## CeCd<sub>11</sub> (space group Pm-3m, No. 221)
DFT-r2SCAN results
site moments (Ce): 1.10 μB

## Cu<sub>3</sub>MgNi<sub>4</sub>O<sub>12</sub> (space group Im-3, No. 204)
r2SCAN+U results
site moments (Ni): 1.00 μB
site moments (O): -0.10 μB